First-principles data

tetragonal RhMoZrHf [P4mm, #99]; r2SCAN; volume of the conventional unit cell 71.38 Å³; number of formula units Z 1
hexagonal InTi₄GeN₂ [P6̄m2, #187]; PBEsol; unit cell volume (Z = 1) 105.9 Å³
orthorhombic RhBaSb₂ [Cmcm, #63]; r2SCAN+rVV10; unit cell volume 431.8 Å³; number of formula units Z 4; volume per atom 26.99 Å³
monoclinic Cd₄SSe₂Te [C2/m, #12]; PBEsol; unit cell volume 363.8 Å³; number of formula units Z 2
zuktamrurite (iron diphosphide); r2SCAN+rVV10; cell volume 75.00 Å³; number of formula units Z 2; volume per atom 12.50 Å³
V4Ni4SnSi3 [P-43m]; PBE; unit cell volume 174.4 Å³; number of atoms in the cell 12
rhombohedral Al₄RhNi₂ [R3̄m, #166]; N12; volume of the conventional unit cell (hexagonal axes, Z = 3) 278.2 Å³; volume per atom 13.25 Å³
orthorhombic Fe₂Y₆Sb [Immm, #71]; r2SCAN; cell volume V (Z = 4) 953.6 Å³